Crystal	Space group	Method	Conventional cell volume (16 atoms) [Å³]
monoclinic TlBiSSe	C2/m	SevenNet-l3i5 (machine-learned potential)	466.6